Calculated properties

compound	space group	method	result
MgSnF6	R-3	r²SCAN	density ρ 3.98 g cm⁻³; energy relative to competing phases -94 meV atom⁻¹; cohesion energy 4.45 eV atom⁻¹
LiAgF4	I4/mcm	r2SCAN+rVV10	density ρ 4.62 g cm⁻³; energy relative to competing phases 29 meV atom⁻¹; cohesion energy 3.27 eV atom⁻¹
TlPt2S3	R-3m	r2SCAN+rVV10	density ρ 8.76 g cm⁻³; cohesion energy 4.49 eV atom⁻¹
Ba2PbWO6	P2_1/c	r²SCAN	density ρ 7.82 g cm⁻³; energy relative to competing phases 61 meV atom⁻¹; cohesion energy 5.74 eV atom⁻¹